Calculated properties

[mBEEF] Sr3Si5 (space group P-62m, #189): unit cell volume = 204.5 Å³, number of formula units Z = 1, volume per atom = 25.56 Å³
[r²SCAN] InSnS2 (space group P4/mmm, #123): unit cell volume = 94.04 Å³, number of atoms in the cell = 4
[r²SCAN+rVV10] NbSeF2 (space group P-1, #2): unit-cell volume = 1470 Å³, number of atoms in the cell = 80
[PBEsol] B4Sb3P (space group P-43m, #215): cell volume = 129.0 Å³, number of atoms in the cell = 8, volume per atom = 16.12 Å³
[r²SCAN] CdGeSe2 (space group P4/mmm, #123): cell volume V = 90.37 Å³, number of formula units Z = 1
[PBEsol] Li2BrI (space group Cm, #8): cell volume V = 446.8 Å³, number of formula units Z = 4, volume per atom = 27.93 Å³
[HSE06] delafossite LaCuO2: cell volume (hexagonal axes) = 216.8 Å³, number of atoms in the cell = 12
[SevenNet-0 (machine-learned potential)] K2LaBiSe4 (space group P2/m, #10): volume of the conventional unit cell = 258.1 Å³, number of atoms in the cell = 8
[r²SCAN] GaZr2MoN5 (space group P-1): volume of the unit cell (Z = 4) = 436.0 Å³
[PBEsol] HgGaAlTe4 (space group I-4, #82): unit-cell volume (Z = 2) = 441.2 Å³, volume per atom = 31.51 Å³
[PBEsol] Mn2Co3Ga (space group P-3m1, #164): unit cell volume (12 atoms) = 133.5 Å³
[PBEsol] B2 ZnZr: unit cell volume = 35.78 Å³, number of formula units Z = 1